Simulation summary

ScHf2Fe9 [R-3m] (-1.5% uniaxial strain along [0001]) was studied in PBEsol+DMFT, where its γ equals 162.2 mJ/(mol K²).